Within r2SCAN, NbTaTe8 (P422, tetragonal) is found to have a volume of the unit cell of 302.7 Å³ and a number of atoms in the cell of 10. Within MS-PBEl, Fe2MnPt (Fm-3m) is found to have a volume of the unit cell of 209.6 Å³, a number of formula units Z of 4 and a volume per atom of 13.10 Å³. NbIrSn (F-43m) was studied in HSE06, where its volume of the unit cell (12 atoms) equals 235.5 Å³. Pb2B5O9I (Pnn2) was studied in r2SCAN, where its volume of the unit cell (Z = 4) equals 890.1 Å³ and its volume per atom equals 13.09 Å³. Li7Al (Pm-3) was studied in PBE, where its volume of the unit cell equals 146.6 Å³ and its number of formula units Z equals 1. Within r2SCAN+rVV10, Nb4Te17I4 (C2/c) is found to have a volume of the unit cell of 3459 Å³ and a number of formula units Z of 4. Within PET-MAD-S 1.6 (machine-learned potential), Al3Cu2Sr4 (C2/m, monoclinic) is found to have a volume of the unit cell (18 atoms) of 511.5 Å³. Ni3In2Se (P-6m2) was studied in r2SCAN+rVV10, where its volume of the unit cell (6 atoms) equals 97.38 Å³ and its volume per atom equals 16.23 Å³. rock-salt SnTe (Fm-3m, cubic) was studied in WC, where its volume of the unit cell (8 atoms) equals 253.0 Å³. Within r2SCAN, monoclinic BaIrO3 (C2/m) is found to have a volume of the unit cell of 841.8 Å³ and a number of atoms in the cell of 60. Within PET-OMat-S (machine-learned potential), InGaSb2 (P3m1) is found to have a volume of the unit cell (4 atoms) of 133.5 Å³. Within r2SCAN, Be2SnSiN4 (Pc) is found to have a volume of the unit cell of 153.9 Å³, a number of atoms in the cell of 16 and a volume per atom of 9.620 Å³. InFeHf2 (P4/mmm, tetragonal) was studied in LDA (remark: doubtful: it relaxed to a cell whose proportions differ from the given one's by over 8%), where its volume of the unit cell equals 69.92 Å³ and its number of formula units Z equals 1. Within revPBE+D3(BJ), Sn5Ge11 (P3m1, trigonal) is found to have a volume of the unit cell of 421.7 Å³ and a number of atoms in the cell of 16. Within r2SCAN+U, AmMn2LaO6 (Pmc2_1, orthorhombic) is found to have a volume of the unit cell (20 atoms) of 243.4 Å³. Within LDA, rock-salt PbSe is found to have a volume of the unit cell (8 atoms) of 220.2 Å³.